According to DFT-r2SCAN, SmHP4O12 in No. 2 has a unit cell volume of 463.7 Å³ and a number of formula units Z of 2.

At the r2SCAN+rVV10 level, SnSi6C in No. 6 shows a unit-cell volume (8 atoms) of 147.7 Å³.